crystal & space group & functional & result \\
\hline
TiMg2GeO6 & R3 & PET-OMat-S (machine-learned potential) & unit cell volume (hexagonal axes, Z = 3) 310.0 Å³ \\
Mo8V & I4/mmm & PET-OMat-S (machine-learned potential) & volume of the conventional unit cell 279.3 Å³; number of atoms in the cell 18 \\